Computed values

formula & space group & theory & result \\
\hline
Cu3Mg(OH)6Cl2 & P-3m1 & revPBE & unit cell volume (18 atoms) 211.7 Å³ \\
Ag5As & R32 & PET-OMAD-S (machine-learned potential) & unit cell volume (hexagonal axes) 305.0 Å³; number of formula units Z 3 \\
Co2NiFe & P4/mmm & PET-OMat-S (machine-learned potential) & unit cell volume 44.04 Å³; number of formula units Z 1 \\
ScYAlN$_{3}$ & P3m1 & PET-OMAD-S (machine-learned potential) & unit cell volume 67.25 Å³; number of formula units Z 1 \\